We ran r2SCAN on RhPtCo3Al10 (Pm, #6) and found that its conventional cell volume (15 atoms) is 234.3 Å³ and its volume per atom is 15.62 Å³.

When CaIr3Ge2 (P6/mmm, #191) is calculated with r2SCAN, the unit-cell volume (Z = 1) is 103.4 Å³ and the volume per atom is 17.23 Å³.

We ran PBEsol on Sc5Ag4Li (P4/mmm, #123) and found that its unit cell volume is 195.3 Å³ and its number of atoms in the cell is 10.

We ran PBE on GeSb2SeTe3 (Imm2, #44) and found that its volume of the conventional unit cell (14 atoms) is 450.8 Å³.

When HfAgZn4 (P4/mmm, #123) is calculated with r2SCAN, the unit cell volume is 94.03 Å³, the number of atoms in the cell is 6 and the volume per atom is 15.67 Å³.

When V9TlGe2 (Pmmm, #47) is calculated with PBE, the conventional cell volume (24 atoms) is 341.8 Å³ and the volume per atom is 14.24 Å³.

When NaOH (Pbcm, #57) is calculated with RPBE, the cell volume V is 130.0 Å³ and the number of atoms in the cell is 12.

When zinc-blende ZnS (F-43m) is calculated with PBE, the unit cell volume (8 atoms) is 161.4 Å³.

When Al3PAs2 (Imm2, #44) is calculated with PBE, the cell volume (12 atoms) is 270.9 Å³.

We ran r2SCAN on Au3Cu (I4/mmm, #139) and found that its volume of the unit cell (8 atoms) is 129.2 Å³.

When LiYPtSi (F-43m) is calculated with MS2, the volume of the conventional unit cell is 263.9 Å³, the number of atoms in the cell is 16 and the volume per atom is 16.49 Å³.

When In6Te5S (Cm, #8) is calculated with PBEsol+D3(BJ), the cell volume is 776.0 Å³, the number of formula units Z is 2 and the volume per atom is 32.33 Å³.

When CaSc4Zn5 (P4/mmm, #123) is calculated with r2SCAN+D3(BJ), the cell volume V (Z = 1) is 190.1 Å³.

When HfTaC2 (R-3m) is calculated with PBEsol, the volume of the conventional unit cell (hexagonal axes, 12 atoms) is 138.9 Å³.

We ran SevenNet-l3i5 (machine-learned potential) on InBi (P4/nmm, #129) and found that its volume of the conventional unit cell is 125.6 Å³ and its number of formula units Z is 2.

When Rb2NaVO4 (P2_1/m, #11) is calculated with r2SCAN, the conventional cell volume is 281.4 Å³ and the number of atoms in the cell is 16.